1. Ru3Ti4 (R-3, #148): r²SCAN unit cell volume (hexagonal axes) 616.5 Å³, number of atoms in the cell 42
2. PbCuSr (I41md, #109): AM05 unit cell volume 327.3 Å³, number of atoms in the cell 12
3. TiZrSn2S4Se4 (C2/m, #12): rVV10 conventional cell volume (24 atoms) 583.7 Å³
4. silicon monoselenide (Pnma, #62): HSE06+D3 unit cell volume (Z = 4) 171.3 Å³, volume per atom 21.41 Å³
5. rock-salt hafnium nitride: revTPSS unit cell volume (8 atoms) 91.78 Å³, volume per atom 11.47 Å³
6. PtCo4Mo (F-43m, #216): MACE-MPA-0 (machine-learned potential) volume of the conventional unit cell 289.2 Å³, number of atoms in the cell 24, volume per atom 12.05 Å³
7. 9R-zinc sulfide (R3m, #160): r2SCAN+D4 cell volume V (hexagonal axes) 348.5 Å³, number of formula units Z 9
8. NiSe (R3m): r²SCAN unit cell volume (hexagonal axes, 18 atoms) 289.1 Å³
9. Sn2Cu4AgNi5 (Cm, #8): MACE-MPA-0 (machine-learned potential) conventional cell volume (Z = 2) 320.4 Å³
10. zirconium trichloride (P6322, #182): r2SCAN+rVV10 conventional cell volume (Z = 2) 197.8 Å³
11. Al2YLaS6 (R32, #155): GGA-PBEsol cell volume V (hexagonal axes, Z = 3) 584.1 Å³
12. Al5VTaTi (P4/mmm, #123): PET-OMAD-S (machine-learned potential) unit cell volume (Z = 1) 122.8 Å³, volume per atom 15.35 Å³
13. Sc5Sb4Te (I4/m): PET-OMat-S (machine-learned potential) unit-cell volume 510.9 Å³, number of formula units Z 2
14. Be3CuTi2 (R-3m, #166): r²SCAN cell volume V (hexagonal axes, Z = 3) 209.0 Å³, volume per atom 11.61 Å³
15. AgGeN (P63mc): GGA-PBE unit cell volume (6 atoms) 87.88 Å³
16. Ta6C5 (C2/m): MACE-MPA-0 (machine-learned potential) unit cell volume 262.9 Å³, number of atoms in the cell 22
17. AmY7B16 (P6/mmm, #191): r²SCAN cell volume (24 atoms) 293.0 Å³
18. Sr2N (R-3m): r2SCAN+rVV10 cell volume (hexagonal axes) 527.9 Å³, number of formula units Z 6
19. PtTi4Al5 (P4/m): r²SCAN unit cell volume (10 atoms) 157.5 Å³
20. Al4Ni2LaSi (Immm, #71): GGA-PBEsol volume of the unit cell 261.3 Å³, number of atoms in the cell 16
21. Cu2La (P6/mmm, #191): r²SCAN cell volume V 61.80 Å³, number of formula units Z 1, volume per atom 20.60 Å³
22. Pt3Co3Ti2 (Pmmm, #47): r²SCAN unit cell volume (Z = 1) 107.3 Å³
23. HfTaC2 (R-3m): r2SCAN+rVV10 unit cell volume (hexagonal axes, Z = 3) 139.8 Å³
24. KLiCdTe2 (P3m1): r2SCAN+rVV10 volume of the unit cell (5 atoms) 156.8 Å³